{"compound": "Ga2CS", "space_group": "I-42d, No. 122", "method": "DFT (PBEsol)", "remark": "doubtful: two programs disagree under PBEsol", "volume [Å³/atom]": 15.6}
{"compound": "MgSb2H4F16", "space_group": "P-1", "method": "r2SCAN+rVV10", "electrons per atom (filled shells, Sb 5s)": 0.6, "band centre from the valence band top (filled shells, Sb 5s) [eV]": -6.85, "electrons per atom (filled shells, Sb 5p)": 0.8, "band centre from the valence band top (filled shells, Sb 5p) [eV]": -3.50, "electrons per atom (filled shells, H 1s)": 0.3, "band centre from the valence band top (filled shells, H 1s) [eV]": -5.36}
{"compound": "SrCu3Ge2", "space_group": "C2/m, No. 12", "system": "(110) surface, 7.8 Å thick layer", "method": "DFT (r2SCAN)", "mean distance to the nearest neighbour [Å]": 2.507, "distance between the film's outermost nuclei [Å]": 6.975, "shortest distance between two atoms [Å]": 2.301}
{"compound": "YSc5N6", "space_group": "C2/m, No. 12", "system": "V_N center, atomic position 4i: 0.26, 0, 0.74", "method": "r2SCAN with HSE06 band edges", "remark": "further charges may be stable; Its formation energy is below zero at every Fermi level, so either the crystal takes up this defect in bulk, or a competing phase that would limit it isn't listed", "unpaired electrons (charge +3)": 0.00, "unpaired electrons (charge +2)": 1}
{"compound": "RbCoNpN3", "space_group": "P-1, No. 2", "method": "DFT (r2SCAN)", "formation energy [eV/atom]": -0.68}
{"compound": "MgHgSe2", "space_group": "Cm", "system": "Hg vacancy, site 2a at 0.75 0 0.24", "method": "r2SCAN+rVV10 with HSE06 band edges", "zero phonon line (electron capture at charge -1) [eV]": 0.56, "relaxation energy (electron capture at charge -1) [eV]": 0.47, "mean phonon energy (electron capture at charge -1) [meV]": 27, "lower bound on the Huang Rhys factor (electron capture at charge -1)": 17.5, "classical barrier to nonradiative capture (electron capture at charge -1) [eV]": 0.00}
{"compound": "RbBiCoCl6", "space_group": "C2, No. 5", "method": "r2SCAN+U+rVV10 shifted to the HSE06 gap", "refractive index at 589 nm (along c)": 1.81, "refractive index at 589 nm (along a)": 1.87, "refractive index at 589 nm (along b)": 1.88}
{"compound": "Al7Te10", "space_group": "R32, No. 155", "method": "r2SCAN and r2SCAN+rVV10", "remark": "signs depend on the cell's orientation", "Pockels coefficient (r11) [pm/V]": -0.76, "Pockels coefficient (r41) [pm/V]": -0.29}